PBE predicts that Al$_2$MnTl$_3$ in P321 has a total spin moment of 0.00 μB per formula unit.

HSE06 gives La2ThO5 in R-3m a total spin moment per formula unit of 0.00 μB.

r2SCAN gives NZnZr$_6$ in R$\bar{3}$ (remark: the magnetic order is undecided) a magnetic moment of 1.21 μB per formula unit.

r2SCAN+rVV10 gives CaMnO2 in R-3m (remark: not the ground state) a net magnetic moment per formula unit of 5.0 μB.

r2SCAN+rVV10 gives ZnGaPO in P21 a total spin moment of 0.00 μB/formula unit.

PBE gives YHf2V in Pmm2 (remark: another spin order may be lower) a magnetic moment of 1.45 μB/formula unit.

PBEsol+SOC gives As$_3$Fe$_2$Ti$_4$ in Amm2 (remark: other calculations of this phase find no net moment) a net magnetic moment of 2.66 μB/formula unit.

PBEsol+SOC gives Ni$_2$NpPb$_2$ in I4/mmm a net magnetic moment per formula unit of 0.00 μB.

r2SCAN+U predicts that BKNiO$_3$ in P2$_1$3 has a magnetic moment of 0.00 μB per formula unit.

r2SCAN predicts that MgScSn$_2$ in P4/mmm has a magnetic moment of 0.00 μB/formula unit.

MS-B86bl predicts that Mn2Bi in P4/nmm (remark: not the ground state) has a magnetic moment of 7.64 μB per formula unit.

B3LYP predicts that MnPSe$_3$ in R$\bar{3}$ (remark: it relaxed far from the starting structure; in its own antiferromagnetic order) has a net moment of 0.00 μB/formula unit.